TiAl3Cu12 (space group Fmm2) | PET-OMAD-S (machine-learned potential) | volume of the conventional unit cell: 772.7 Å³ | number of atoms in the cell: 64
LiMoF4 (space group P2_1/c, monoclinic) | r²SCAN+U | unit-cell volume: 144.1 Å³ | number of atoms in the cell: 12 | volume per atom: 12.01 Å³
La2AgIn3 (space group Pmm2, orthorhombic) | DFT-r2SCAN | unit cell volume (Z = 1): 165.6 Å³
elpasolite Cs2NaYF6 (space group Fm-3m) | DFT-r2SCAN | unit cell volume (Z = 4): 734.7 Å³
Li2NiO2F (space group C2/m) | PBE+U | cell volume V: 204.7 Å³ | number of atoms in the cell: 24
TiRuCN (space group R3m) | DFT-r2SCAN | volume of the unit cell (hexagonal axes, 12 atoms): 121.8 Å³
RbBi3O4Cl2 (space group Amm2, orthorhombic) | DFT-r2SCAN | unit cell volume: 413.4 Å³ | number of formula units Z: 2 | volume per atom: 20.67 Å³
Ca3GeS4 (space group R3m) | DFT-HSE06 | unit cell volume (hexagonal axes, 24 atoms): 553.9 Å³
SrZn5P4 (space group P-3m1) | DFT-r2SCAN | conventional cell volume (Z = 1): 185.1 Å³
LiMg2Cu3 (space group P6_3/mmc, hexagonal) | DFT-r2SCAN | unit cell volume: 173.0 Å³ | number of atoms in the cell: 12
monoclinic potassium holmium double tungstate | DFT-HSE06 | unit-cell volume (Z = 4): 629.3 Å³
NiPdSi4 (space group P4/mmm, tetragonal) | PET-OMat-S (machine-learned potential) | unit-cell volume (Z = 1): 88.79 Å³
L12 Ni3Mn (space group Pm-3m) | PW91 | cell volume V (Z = 1): 45.28 Å³ | volume per atom: 11.32 Å³
CdSnS2 (space group P-6m2, hexagonal) | rev-vdW-DF2 | conventional cell volume (Z = 2): 243.6 Å³
LaAuSn (space group P63mc) | OFR2 | unit cell volume: 153.1 Å³ | number of atoms in the cell: 6 | volume per atom: 25.52 Å³
BaZnBiF (space group P4/nmm, tetragonal) | r²SCAN+D3(BJ) | cell volume (8 atoms): 196.5 Å³ | volume per atom: 24.57 Å³